First-principles data

Formula & Symmetry & Case & Theory & Heat-carrier mean free path (median) [nm] & Median phonon group velocity (heat-carrying modes) [km/s] & Median relaxation time τ of the heat carriers [ps] \\
\hline
BaO$_4$Tb$_2$ & Pnma, No. 62 & evaluated at temperature T = 600 K & r²SCAN & 16 & 2.5 & 5.8 \\
L12 Pt3In & Pm-3m & at 600 K & r²SCAN & 5.7 & 1.7 & 3.2 \\
CsSmO2 & P63/mmc & at 600 K & r²SCAN & 8.3 & 2.4 & 3.7 \\
ordered Mg$_{0.75}$Zn$_{0.25}$V$_2$O$_4$ & C2, No. 5 & evaluated at temperature T = 300 K & r2SCAN+U & 200 & 4.1 & 34 \\
BiCaO$_3$ & R3, No. 146 & evaluated at temperature T = 600 K & r²SCAN & 23 & 2.4 & 8.2 \\
double perovskite Ba$_2$CaO$_6$Te & - & evaluated at temperature T = 600 K & r²SCAN & 4.0 & 3.0 & 1.8 \\
Zr2TeS3 & C2/m & at 300 K & r2SCAN+rVV10 & 58 & 2.6 & 26 \\
NiO$_4$V & C2/m, No. 12 & evaluated at temperature T = 300 K & r2SCAN+U & 48 & 3.6 & 12 \\
half-Heusler TiCoAs & F-43m & at 300 K & r²SCAN & 52 & 3.4 & 15 \\
LaSe$_2$ & P2$_1$/c, No. 14 & evaluated at temperature T = 600 K & r2SCAN+rVV10 & 8.8 & 2.0 & 4.0 \\
Ni$_2$O$_6$ScTa & R3, No. 146 & evaluated at temperature T = 300 K & r2SCAN+U & 84 & 3.3 & 19 \\
La$_6$MnS$_{14}$Sn$_2$ & P3, No. 143 & evaluated at temperature T = 600 K & r²SCAN & 22 & 2.5 & 6.7 \\
Ba$_2$H$_2$Se & P$\bar{3}$m1, No. 164 & evaluated at temperature T = 300 K & r2SCAN+rVV10 & 49 & 1.8 & 27 \\
CaO$_6$Sc$_2$Ti & R3, No. 146 & evaluated at temperature T = 600 K & r²SCAN & 23 & 4.3 & 4.1 \\
double perovskite Ba$_2$MnMoO$_6$ & Fm$\bar{3}$m, No. 225 & evaluated at temperature T = 600 K & r2SCAN+U & 4.6 & 2.7 & 2.0 \\
Ba$_2$MnO$_6$Ti & R$\bar{3}$m, No. 166 & evaluated at temperature T = 600 K & r2SCAN+U & 21 & 3.1 & 6.5 \\
Mn$_2$Nb$_2$O$_9$Zn$_2$ & P$\bar{3}$c1, No. 165 & evaluated at temperature T = 300 K & r2SCAN+U & 7.4 & 2.7 & 2.5 \\
Ba$_2$Hf$_3$O$_8$ & C2/m, No. 12 & evaluated at temperature T = 600 K & r²SCAN & 26 & 2.3 & 9.2 \\
Cu$_3$NbS$_3$Se & R3m, No. 160 & evaluated at temperature T = 600 K & r²SCAN & 36 & 2.3 & 14 \\
ordered Mg$_{0.125}$Cd$_{0.875}$Te & F$\bar{4}$3m, No. 216 & evaluated at temperature T = 300 K & r2SCAN+rVV10 & 150 & 1.5 & 120 \\
In$_2$S$_2$Se$_2$Sr & Cccm, No. 66 & evaluated at temperature T = 300 K & r2SCAN+rVV10 & 35 & 1.9 & 19 \\
O$_6$Pt$_2$Sr & P$\bar{3}$1m, No. 162 & evaluated at temperature T = 300 K & r²SCAN & 24 & 2.2 & 11 \\
AuK$_3$Se$_2$ & R$\bar{3}$c, No. 167 & evaluated at temperature T = 300 K & r2SCAN+rVV10 & 28 & 1.4 & 18 \\
AgAuS4 & P2/c & at 300 K & r²SCAN & 46 & 1.7 & 25 \\
CrCu$_3$S$_4$ & P$\bar{4}$3m, No. 215 & evaluated at temperature T = 600 K & r²SCAN & 47 & 2.1 & 21 \\
triclinic NbS$_3$ & - & evaluated at temperature T = 600 K & r2SCAN+rVV10 & 26 & 2.9 & 8.1 \\
CoGe$_2$MgO$_6$ & P$\bar{1}$, No. 2 & evaluated at temperature T = 600 K & r2SCAN+U & 31 & 3.6 & 7.4 \\
Ga2Te2S & Cc & at 300 K & r2SCAN+rVV10 & 57 & 1.6 & 33 \\
ordered MoTe$_{0.5}$Se$_{1.5}$ & P3m1, No. 156 & evaluated at temperature T = 600 K & r2SCAN+rVV10 & 53 & 2.6 & 16 \\
α-Fe$_6$Ga$_5$ & - & evaluated at temperature T = 600 K & r²SCAN & 8.9 & 2.6 & 3.0 \\
La$_2$S$_6$ScV & P2$_1$/c, No. 14 & evaluated at temperature T = 600 K & r²SCAN & 14 & 2.4 & 5.5 \\
Mg$_{14}$MnO$_{16}$Zn & Pmmm, No. 47 & evaluated at temperature T = 300 K & r2SCAN+U & 220 & 5.8 & 42 \\